Computed values

- YSi3 (I4/mmm): r²SCAN energy below which phonons contribute half of the electrical resistivity at 77 K 15 meV
- KTaO3/SrZrO3 on KTaO3(001): a dielectric-dependent hybrid+SOC (remark: this method failed a lab check: barrier for electrons) ΔE$_{c}$ (SrZrO$_{3}$ relative to KTaO$_{3}$) 1.910 eV
- WTaAlO$_{7}$ (C2/m, #12): r2SCAN+rVV10 magnetic moment 0.0 μB per atom
- GaLa$_{3}$ (I4/mmm, #139): r²SCAN atomic volume 30 Å³/atom